DFT results

At the r2SCAN with HSE06 band edges level, H at an interstitial site (H<sub>i</sub>) in Cu<sub>4</sub>Bi<sub>4</sub>S<sub>9</sub> [Pnma, no. 62] (in the growth that favours it most) shows an E<sub>form</sub> (E<sub>F</sub> at midgap) of 1.06 eV.
At the r2SCAN+rVV10 with HSE06 band edges level, Se-site F (F<sub>Se</sub>) in AgYBaSe<sub>3</sub> [Cmcm, no. 63] (site 8f at 0 0.36 0.05, in the growth that favours it most) shows an E<sub>form</sub> (E<sub>F</sub> at midgap) of 1.96 eV.
At the r2SCAN with HSE06 band edges level, Mg on the Na site (Mg<sub>Na</sub>) in MgNa<sub>2</sub>Si<sub>5</sub>O<sub>12</sub> [P2/c, no. 13] (site 2e at 0 0.05 0.25, in the growth that favours it most) shows an E<sub>form</sub> (E<sub>F</sub> at midgap) of 0.36 eV.
At the r2SCAN+rVV10 with HSE06 band edges level, Ag on the Cs site (Ag<sub>Cs</sub>) in AgCsO [I4/mmm, no. 139] (in the growth that favours it most) (remark: further charges may be stable) shows an E<sub>form</sub> (E<sub>F</sub> at midgap) of 1.47 eV.
According to r2SCAN with HSE06 band edges, the O self-interstitial (O<sub>i</sub>) in GaIn<sub>3</sub>O<sub>6</sub> [Ia-3, no. 206] (in the growth that favours it most) has an E<sub>form</sub> (E<sub>F</sub> at midgap) of 2.80 eV.
According to r2SCAN+rVV10 with HSE06 band edges, K on Cs's site in CsK2Sb [Fm-3m] (in the growth that favours it most) has an E<sub>form</sub> (E<sub>F</sub> at midgap) of 0.01 eV.
According to r2SCAN+rVV10 with HSE06 band edges, Sn-site Al (Al<sub>Sn</sub>) in SnAg<sub>2</sub>Se<sub>3</sub> [Imm2, no. 44] (in the growth that favours it most) has an E<sub>form</sub> (E<sub>F</sub> at midgap) of 0.43 eV.
According to r2SCAN+rVV10 with HSE06 band edges, Te-site F (F<sub>Te</sub>) in InTe [R3m, no. 160] (site 3a at 0 0 0.49, in the growth that favours it most) has an E<sub>form</sub> (E<sub>F</sub> at midgap) of 1.13 eV.
According to r2SCAN with HSE06 band edges, Cl on O's site in A-type Y2O3 [P-3m1] (site 1a at 0 0 0, in the growth that favours it most) has an E<sub>form</sub> (E<sub>F</sub> at midgap) of 0.13 eV.
According to r2SCAN+rVV10 with HSE06 band edges, Se-site F (F<sub>Se</sub>) in SbSe<sub>2</sub> [C2/m, no. 12] (site 4i at 0.35 0 0.4, in the growth that favours it most) has an E<sub>form</sub> (E<sub>F</sub> at midgap) of 0.67 eV.
According to r2SCAN with HSE06 band edges, the Al self-interstitial (Al<sub>i</sub>) in Al<sub>2</sub>CaO<sub>4</sub> [P2<sub>1</sub>/c, no. 14] (in the growth that favours it most) (remark: further charges may be stable) has an E<sub>form</sub> (E<sub>F</sub> at midgap) of -1.02 eV.
At the r2SCAN with HSE06 band edges level, N on O's site in high-temperature clinoenstatite (MgSiO3) [C2/c] (site 8f at 0.15 0.47 0.88, in the growth that favours it most) shows an E<sub>form</sub> (E<sub>F</sub> at midgap) of 1.69 eV.
At the r2SCAN+rVV10 with HSE06 band edges level, S on the Cd site (S<sub>Cd</sub>) in Cd<sub>3</sub>MgS<sub>4</sub> [P-43m, no. 215] (in the growth that favours it most) shows an E<sub>form</sub> (E<sub>F</sub> at midgap) of 2.23 eV.
According to r2SCAN with HSE06 band edges, Zn-site Li (Li<sub>Zn</sub>) in ZnHgS<sub>2</sub> [P-4m2, no. 115] (in the growth that favours it most) (remark: further charges may be stable) has an E<sub>form</sub> (E<sub>F</sub> at midgap) of 0.18 eV.
According to r2SCAN with HSE06 band edges, Ag-site Sr (Sr<sub>Ag</sub>) in ScAgCaS<sub>3</sub> [P2<sub>1</sub>/m, no. 11] (in the growth that favours it most) has an E<sub>form</sub> (E<sub>F</sub> at midgap) of 2.96 eV.
At the r2SCAN+rVV10 with HSE06 band edges level, H at an interstitial site (H<sub>i</sub>) in WO<sub>2</sub>Cl<sub>2</sub> [Pmc2<sub>1</sub>, no. 26] (in the growth that favours it most) (remark: further charges may be stable) shows an E<sub>form</sub> (E<sub>F</sub> at midgap) of -0.14 eV.
According to r2SCAN with HSE06 band edges, a missing Cd atom (V<sub>Cd</sub>) in BeCd<sub>4</sub>S<sub>5</sub> [I-4, no. 82] (in the growth that favours it most) (remark: further charges may be stable) has an E<sub>form</sub> (E<sub>F</sub> at midgap) of 1.96 eV.
At the r2SCAN with HSE06 band edges level, a missing Cu atom (V<sub>Cu</sub>) in Cu<sub>2</sub>AgSbS<sub>4</sub> [I-42m, no. 121] (in the growth that favours it most) shows an E<sub>form</sub> (E<sub>F</sub> at midgap) of 0.33 eV.
According to r2SCAN with HSE06 band edges, Cd on the Zn site (Cd<sub>Zn</sub>) in Zn<sub>2</sub>CdS<sub>3</sub> [Cc, no. 9] (site 4a at 0.0 0.25 0.5, in the growth that favours it most) has an E<sub>form</sub> (E<sub>F</sub> at midgap) of 0.11 eV.
At the r2SCAN with HSE06 band edges level, O-site Cl (Cl<sub>O</sub>) in Al<sub>5</sub>Bi<sub>3</sub>O<sub>12</sub> [Ia-3d, no. 230] (in the growth that favours it most) shows an E<sub>form</sub> (E<sub>F</sub> at midgap) of 3.60 eV.
At the r2SCAN+rVV10 with HSE06 band edges level, P-site S (S<sub>P</sub>) in BaP<sub>3</sub> [C2/m, no. 12] (site 8j at 0.08 0.27 0.71, in the growth that favours it most) (remark: further charges may be stable) shows an E<sub>form</sub> (E<sub>F</sub> at midgap) of 1.34 eV.
At the r2SCAN with HSE06 band edges level, F on S's site in AgCuCdSiS4 [I-4] (in the growth that favours it most) shows an E<sub>form</sub> (E<sub>F</sub> at midgap) of 1.32 eV.
According to r2SCAN+rVV10 with HSE06 band edges, Te vacancy in Rb5LiO2Te [P4/mmm] (in the growth that favours it most) (remark: further charges may be stable) has an E<sub>form</sub> (E<sub>F</sub> at midgap) of -0.24 eV.
According to r2SCAN with HSE06 band edges, Sr on the Ca site (Sr<sub>Ca</sub>) in Ca<sub>4</sub>SrO<sub>5</sub> [C2/m, no. 12] (site 4i at 0.4 0 0.6, in the growth that favours it most) has an E<sub>form</sub> (E<sub>F</sub> at midgap) of 0.18 eV.
According to r2SCAN+rVV10 with HSE06 band edges, Cu-site Mg (Mg<sub>Cu</sub>) in HgCu<sub>2</sub>GeTe<sub>2</sub>Se<sub>2</sub> [C2, no. 5] (in the growth that favours it most) (remark: further charges may be stable) has an E<sub>form</sub> (E<sub>F</sub> at midgap) of 0.65 eV.
According to r2SCAN+rVV10 with HSE06 band edges, Ag on the Ga site (Ag<sub>Ga</sub>) in AlGaAg<sub>2</sub>Te<sub>4</sub> [I-4, no. 82] (in the growth that favours it most) (remark: further charges may be stable) has an E<sub>form</sub> (E<sub>F</sub> at midgap) of 0.53 eV.
At the r2SCAN with HSE06 band edges level, Se on As's site in CaGa2As2 [R-3m] (in the growth that favours it most) shows an E<sub>form</sub> (E<sub>F</sub> at midgap) of 1.94 eV.
At the r2SCAN with HSE06 band edges level, Mg on Na's site in Na2HfSi2O7 [P-1] (site 2i at 0.26 0.15 0.51, in the growth that favours it most) (remark: further charges may be stable) shows an E<sub>form</sub> (E<sub>F</sub> at midgap) of 0.24 eV.
According to r2SCAN+rVV10 with HSE06 band edges, Sb on the Ga site (Sb<sub>Ga</sub>) in Ga<sub>4</sub>SbAs<sub>3</sub> [P-43m, no. 215] (in the growth that favours it most) (remark: further charges may be stable) has an E<sub>form</sub> (E<sub>F</sub> at midgap) of 1.69 eV.
At the r2SCAN with HSE06 band edges level, Sr-site La (La<sub>Sr</sub>) in SrGeTeO<sub>6</sub> [P312, no. 149] (in the growth that favours it most) (remark: further charges may be stable) shows an E<sub>form</sub> (E<sub>F</sub> at midgap) of -0.74 eV.
According to r2SCAN with HSE06 band edges, Al on Zn's site in AgZn2InS4 [I-42m] (in the growth that favours it most) has an E<sub>form</sub> (E<sub>F</sub> at midgap) of 0.11 eV.
At the r2SCAN with HSE06 band edges level, Al on Cu's site in Cu2Al2Se3S [C2] (in the growth that favours it most) shows an E<sub>form</sub> (E<sub>F</sub> at midgap) of 1.80 eV.